Computed values

Formula & Symmetry & System & Theory & Remark & Result \\
\hline
Al2 Ge1 In2 Mg1 O8 & #8 & - & MACE-MPA-0 (machine-learned potential) & - & lowest optical phonon at the zone centre (negative if imaginary) 67.38 cm⁻¹ \\
Mn2CoPt9 & P-3m1 & - & GGA-PBEsol & not the ground state & lowest optical phonon at the zone centre (negative if imaginary) 74.49 cm⁻¹ \\
Ag3TaSe4 & P-43m & - & GGA-PBEsol & - & lowest optical phonon at the zone centre (negative if imaginary) 41.72 cm⁻¹; mean electronic relative permittivity 5.759; mean lattice thermal conductivity at 300 K 3.005 W/(m K); mean lattice thermal conductivity at 300 K with a single isotope of each element 3.027 W/(m K); long-wavelength refractive index (mean over directions) 2.400; birefringence (extraordinary less ordinary index) 0.000 \\
InTaO4 & Cmmm & +1.5% shear strain between [010] and [100] & GGA-PBEsol & - & lowest optical phonon at the zone centre (negative if imaginary) 38.71 cm⁻¹; mean electronic relative permittivity 5.059; long-wavelength refractive index (mean over directions) 2.249 \\